{"compound": "monoclinic ordered Ca2In0.5Al0.5", "space_group": "C2/c", "method": "DFT-r2SCAN", "E_hull [meV per atom]": 62, "cohesion energy [eV atom⁻¹]": 2.68, "DOS at the Fermi level [per eV per atom]": 0.42, "bare electronic specific heat coefficient γ [mJ/(mol K²)]": 2.94, "ρ_calc [g/cm3]": 2.59}
{"compound": "orthorhombic Au3Bi2Sb", "space_group": "Cmcm", "method": "r2SCAN+rVV10", "E_hull [meV per atom]": 19, "cohesion energy [eV atom⁻¹]": 3.22, "DOS at the Fermi level [per eV per atom]": 0.43, "bare electronic specific heat coefficient γ [mJ/(mol K²)]": 6.06, "ρ_calc [g/cm3]": 12.76, "ΔEf with SOC [eV atom⁻¹]": 0.022}
{"compound": "monoclinic Y3RhAg", "space_group": "C2/m", "method": "DFT-r2SCAN", "E_hull [meV per atom]": 64, "cohesion energy [eV atom⁻¹]": 4.60, "DOS at the Fermi level [per eV per atom]": 0.79, "bare electronic specific heat coefficient γ [mJ/(mol K²)]": 9.30, "ρ_calc [g/cm3]": 6.44}
{"compound": "rhombohedral CaLaAl", "space_group": "R-3m", "method": "DFT-r2SCAN", "E_hull [meV per atom]": 56, "cohesion energy [eV atom⁻¹]": 3.47, "DOS at the Fermi level [per eV per atom]": 0.15, "bare electronic specific heat coefficient γ [mJ/(mol K²)]": 1.02, "ρ_calc [g/cm3]": 3.66}
{"compound": "monoclinic PbCe4S8", "space_group": "C2/m", "method": "r2SCAN+rVV10", "E_hull [meV per atom]": 156, "cohesion energy [eV atom⁻¹]": 5.32, "DOS at the Fermi level [per eV per atom]": 1.59, "bare electronic specific heat coefficient γ [mJ/(mol K²)]": 48.6, "ρ_calc [g/cm3]": 4.37, "ΔEf with SOC [eV atom⁻¹]": -1.836}
{"compound": "tetragonal SmCoSi", "space_group": "P4/nmm", "method": "DFT-r2SCAN", "E_hull [meV per atom]": 0.0, "DOS at the Fermi level [per eV per atom]": 0.35, "bare electronic specific heat coefficient γ [mJ/(mol K²)]": 2.49, "ρ_calc [g/cm3]": 7.15, "total magnetic moment without the 4f contribution [μB per formula unit]": 0.00}
{"compound": "La2YAl", "space_group": "P4/mmm", "method": "DFT-r2SCAN", "E_hull [meV per atom]": 62, "cohesion energy [eV atom⁻¹]": 4.09, "DOS at the Fermi level [per eV per atom]": 0.98, "bare electronic specific heat coefficient γ [mJ/(mol K²)]": 9.28, "ρ_calc [g/cm3]": 5.49}
{"compound": "orthorhombic platinum sesquioxide (Pt2O3)", "space_group": "Cmmm", "method": "DFT-r2SCAN", "E_hull [meV per atom]": 124, "cohesion energy [eV atom⁻¹]": 4.44, "DOS at the Fermi level [per eV per atom]": 0.34, "bare electronic specific heat coefficient γ [mJ/(mol K²)]": 3.95, "ρ_calc [g/cm3]": 12.34, "ΔEf with SOC [eV atom⁻¹]": -0.477}
{"compound": "tetragonal RhPtCu6", "space_group": "P4/mmm", "method": "DFT-r2SCAN", "E_hull [meV per atom]": 31, "cohesion energy [eV atom⁻¹]": 4.37, "DOS at the Fermi level [per eV per atom]": 0.66, "bare electronic specific heat coefficient γ [mJ/(mol K²)]": 12.56, "ρ_calc [g/cm3]": 11.45, "ΔEf with SOC [eV atom⁻¹]": -0.050}
{"compound": "monoclinic BaCaNi", "space_group": "P21/m", "method": "r2SCAN+rVV10", "E_hull [meV per atom]": 67, "cohesion energy [eV atom⁻¹]": 3.11, "DOS at the Fermi level [per eV per atom]": 0.57, "bare electronic specific heat coefficient γ [mJ/(mol K²)]": 4.02, "ρ_calc [g/cm3]": 3.79}
{"compound": "monoclinic V2Ni6Pd", "space_group": "C2/m", "method": "DFT-r2SCAN", "E_hull [meV per atom]": 46, "cohesion energy [eV atom⁻¹]": 4.76, "DOS at the Fermi level [per eV per atom]": 0.82, "bare electronic specific heat coefficient γ [mJ/(mol K²)]": 17.37, "ρ_calc [g/cm3]": 9.11}
{"compound": "hexagonal Sc6WTe2", "space_group": "P-62m", "method": "DFT-r2SCAN", "E_hull [meV per atom]": 30, "cohesion energy [eV atom⁻¹]": 4.67, "DOS at the Fermi level [per eV per atom]": 0.83, "bare electronic specific heat coefficient γ [mJ/(mol K²)]": 17.64, "ρ_calc [g/cm3]": 5.70, "ΔEf with SOC [eV atom⁻¹]": -0.581}
{"compound": "tetragonal Sr5Ca4", "space_group": "I4/mmm", "method": "DFT-r2SCAN", "E_hull [meV per atom]": 27, "cohesion energy [eV atom⁻¹]": 1.90, "DOS at the Fermi level [per eV per atom]": 1.01, "bare electronic specific heat coefficient γ [mJ/(mol K²)]": 21.42, "ρ_calc [g/cm3]": 2.19}
{"compound": "tetragonal CoZn8", "space_group": "I4/mmm", "method": "DFT-r2SCAN", "E_hull [meV per atom]": 79, "cohesion energy [eV atom⁻¹]": 1.81, "DOS at the Fermi level [per eV per atom]": 0.24, "bare electronic specific heat coefficient γ [mJ/(mol K²)]": 5.04, "ρ_calc [g/cm3]": 8.00}
{"compound": "Nb2VIn", "space_group": "P4/mmm", "method": "DFT-r2SCAN", "E_hull [meV per atom]": 88, "cohesion energy [eV atom⁻¹]": 5.01, "DOS at the Fermi level [per eV per atom]": 0.54, "bare electronic specific heat coefficient γ [mJ/(mol K²)]": 5.08, "ρ_calc [g/cm3]": 8.24}
{"compound": "orthorhombic IrPdGe2", "space_group": "Pmn21", "method": "DFT-r2SCAN", "E_hull [meV per atom]": 0.0, "cohesion energy [eV atom⁻¹]": 5.16, "DOS at the Fermi level [per eV per atom]": 0.15, "bare electronic specific heat coefficient γ [mJ/(mol K²)]": 1.44, "ρ_calc [g/cm3]": 11.68, "ΔEf with SOC [eV atom⁻¹]": -0.399}
{"compound": "tetragonal Zr2TiPt9", "space_group": "P4/mmm", "method": "DFT-r2SCAN", "E_hull [meV per atom]": 14, "cohesion energy [eV atom⁻¹]": 6.64, "DOS at the Fermi level [per eV per atom]": 0.15, "bare electronic specific heat coefficient γ [mJ/(mol K²)]": 4.3, "ρ_calc [g/cm3]": 17.31, "ΔEf with SOC [eV atom⁻¹]": -1.011}
{"compound": "Zr4Ni3Al16", "space_group": "P4/mmm", "method": "DFT-r2SCAN", "E_hull [meV per atom]": 83, "cohesion energy [eV atom⁻¹]": 4.58, "DOS at the Fermi level [per eV per atom]": 0.40, "bare electronic specific heat coefficient γ [mJ/(mol K²)]": 21.8, "ρ_calc [g/cm3]": 4.34}
{"compound": "tetragonal Y5PdIn4", "space_group": "P4/mmm", "method": "DFT-r2SCAN", "E_hull [meV per atom]": 46, "cohesion energy [eV atom⁻¹]": 4.10, "DOS at the Fermi level [per eV per atom]": 0.54, "bare electronic specific heat coefficient γ [mJ/(mol K²)]": 12.8, "ρ_calc [g/cm3]": 6.59}
{"compound": "Ti4InC2Te", "space_group": "P-6m2", "method": "DFT-r2SCAN", "E_hull [meV per atom]": 89, "cohesion energy [eV atom⁻¹]": 5.61, "DOS at the Fermi level [per eV per atom]": 0.29, "bare electronic specific heat coefficient γ [mJ/(mol K²)]": 5.44, "ρ_calc [g/cm3]": 6.29, "ΔEf with SOC [eV atom⁻¹]": -0.781}
{"compound": "tetragonal BaFeP", "space_group": "P4/nmm", "method": "r2SCAN+rVV10", "E_hull [meV per atom]": 130, "cohesion energy [eV atom⁻¹]": 4.31, "DOS at the Fermi level [per eV per atom]": 0.59, "bare electronic specific heat coefficient γ [mJ/(mol K²)]": 4.20, "ρ_calc [g/cm3]": 4.84}
{"compound": "rhombohedral Ca3Mg7Al2", "space_group": "R-3m", "method": "DFT-r2SCAN", "E_hull [meV per atom]": 64, "cohesion energy [eV atom⁻¹]": 2.21, "DOS at the Fermi level [per eV per atom]": 0.50, "bare electronic specific heat coefficient γ [mJ/(mol K²)]": 14.2, "ρ_calc [g/cm3]": 1.85}
{"compound": "orthorhombic Li6CdTl5", "space_group": "Immm", "method": "DFT-r2SCAN", "E_hull [meV per atom]": 3, "cohesion energy [eV atom⁻¹]": 2.00, "DOS at the Fermi level [per eV per atom]": 0.31, "bare electronic specific heat coefficient γ [mJ/(mol K²)]": 8.8, "ρ_calc [g/cm3]": 8.15, "ΔEf with SOC [eV atom⁻¹]": -0.282}
{"compound": "Fe3RhIr6", "space_group": "P21/m", "method": "DFT-r2SCAN", "E_hull [meV per atom]": 42, "cohesion energy [eV atom⁻¹]": 6.31, "DOS at the Fermi level [per eV per atom]": 0.73, "bare electronic specific heat coefficient γ [mJ/(mol K²)]": 17.2, "ρ_calc [g/cm3]": 17.39, "ΔEf with SOC [eV atom⁻¹]": -0.101}
{"compound": "trigonal KThCu2P2", "space_group": "P-3m1", "method": "DFT-r2SCAN", "E_hull [meV per atom]": 5, "cohesion energy [eV atom⁻¹]": 4.38, "DOS at the Fermi level [per eV per atom]": 0.36, "bare electronic specific heat coefficient γ [mJ/(mol K²)]": 5.04, "ρ_calc [g/cm3]": 6.06, "ΔEf with SOC [eV atom⁻¹]": -0.818}
{"compound": "monoclinic Nb4Co2In5", "space_group": "P2/m", "method": "DFT-r2SCAN", "E_hull [meV per atom]": 65, "cohesion energy [eV atom⁻¹]": 4.36, "DOS at the Fermi level [per eV per atom]": 0.35, "bare electronic specific heat coefficient γ [mJ/(mol K²)]": 9.0, "ρ_calc [g/cm3]": 8.61}
{"compound": "monoclinic PdRhSe4", "space_group": "P2/m", "method": "r2SCAN+rVV10", "E_hull [meV per atom]": 18, "cohesion energy [eV atom⁻¹]": 3.92, "DOS at the Fermi level [per eV per atom]": 0.27, "bare electronic specific heat coefficient γ [mJ/(mol K²)]": 3.78, "ρ_calc [g/cm3]": 7.39}
{"compound": "tetragonal TiVN2", "space_group": "P4/mmm", "method": "DFT-r2SCAN", "E_hull [meV per atom]": 25, "cohesion energy [eV atom⁻¹]": 6.36, "DOS at the Fermi level [per eV per atom]": 0.34, "bare electronic specific heat coefficient γ [mJ/(mol K²)]": 3.16, "ρ_calc [g/cm3]": 5.67}
{"compound": "orthorhombic Tb3Cu4Ge4", "space_group": "Immm", "method": "DFT-r2SCAN", "E_hull [meV per atom]": 0.0, "DOS at the Fermi level [per eV per atom]": 0.19, "bare electronic specific heat coefficient γ [mJ/(mol K²)]": 5.0, "ρ_calc [g/cm3]": 8.80}
{"compound": "tetragonal Sc5HfPd4", "space_group": "P4/mmm", "method": "DFT-r2SCAN", "E_hull [meV per atom]": 38, "cohesion energy [eV atom⁻¹]": 5.00, "DOS at the Fermi level [per eV per atom]": 0.71, "bare electronic specific heat coefficient γ [mJ/(mol K²)]": 16.7, "ρ_calc [g/cm3]": 7.28, "ΔEf with SOC [eV atom⁻¹]": -0.704}
{"compound": "monoclinic Mg5InBi4", "space_group": "C2/m", "method": "r2SCAN+rVV10", "E_hull [meV per atom]": 69, "cohesion energy [eV atom⁻¹]": 2.39, "DOS at the Fermi level [per eV per atom]": 0.15, "bare electronic specific heat coefficient γ [mJ/(mol K²)]": 3.5, "ρ_calc [g/cm3]": 6.07, "ΔEf with SOC [eV atom⁻¹]": -0.176}
{"compound": "orthorhombic Ti2NbP", "space_group": "Pnma", "method": "DFT-r2SCAN", "E_hull [meV per atom]": 16, "cohesion energy [eV atom⁻¹]": 5.67, "DOS at the Fermi level [per eV per atom]": 0.58, "bare electronic specific heat coefficient γ [mJ/(mol K²)]": 5.48, "ρ_calc [g/cm3]": 5.83}